First-principles data

r²SCAN gives NbRh2 (space group P6_3/mmc) a unit cell volume of 90.77 Å³, a number of atoms in the cell of 6 and a volume per atom of 15.13 Å³.
GGA-PBE predicts that ErCo4In6 (space group I-42m) has a conventional cell volume (Z = 2) of 432.1 Å³.
GGA-PBEsol predicts that Al2BN2Sb (space group P3m1) has a unit cell volume (12 atoms) of 157.6 Å³ and a volume per atom of 13.14 Å³.
r²SCAN predicts that FeZr31N32 (space group Pm-3m) has a cell volume V (Z = 1) of 768.0 Å³.
GGA-PBEsol predicts that Hf3Ru2Ni (space group P4/mmm) has a conventional cell volume of 97.19 Å³, a number of atoms in the cell of 6 and a volume per atom of 16.20 Å³.
HSE gives LaAu4 (space group I4/mmm) a cell volume V (10 atoms) of 218.0 Å³.
rVV10 predicts that NpNi2 (space group Fd-3m) has a unit-cell volume of 363.2 Å³, a number of atoms in the cell of 24 and a volume per atom of 15.13 Å³.
r²SCAN predicts that HfWTi2O8 (space group Cmmm) has a volume of the unit cell (Z = 2) of 268.0 Å³ and a volume per atom of 11.17 Å³.